| compound | space group | system | functional | remark | result |
|---|---|---|---|---|---|
| rhombohedral Sr<sub>8</sub>CaP<sub>6</sub> | R-3 | conduction electrons | r2SCAN with spin–orbit coupling | The undoped crystal's own electrons and holes change the coefficient by 10 μV/K or more up to 10¹⁸ per cm³ at 900 K, and the second set's often at heavier doping and lower temperature too. Those values hang on the gap, and on giving electrons and holes the same relaxation time. r2SCAN usually makes a gap too narrow. HSE06 gives these bands a gap of 1.23 eV | maximum PF/τ at 300 K 5.4 ×10¹⁰ W/(m K² s); maximum PF/τ at 600 K 14 ×10¹⁰ W/(m K² s); maximum PF/τ at 900 K 25 ×10¹⁰ W/(m K² s) |
| MnGa2Cl8 | C2/m | - | r2SCAN+U+rVV10 | - | energy separation to the next valence band of the same spin 0.13 eV |